Within r2SCAN, tetragonal AgCa<sub>2</sub>O<sub>4</sub>Sc (space group P4/mmm, No. 123) is found to have a computed bandgap of 2.45 eV.